| crystal | symmetry | functional | net magnetic moment μ [μB/atom] |
|---|---|---|---|
| hexagonal CaGdIn2Pd4 | P-6m2, no. 187 | r2SCAN | 0.0 |
| monoclinic Ba2F6Hg | P2_1/c, no. 14 | r2SCAN | 0.0 |